DFT results

When GeVF5 (space group C2/c, #15) is calculated with r2SCAN+U, the lead of the best altermagnetic order over the best other is -6.8 meV per magnetic atom.
We ran r2SCAN+U on CuMoO3 (space group C2/c) and found that its lead of the best altermagnetic order over the best other is -233.7 meV per magnetic atom.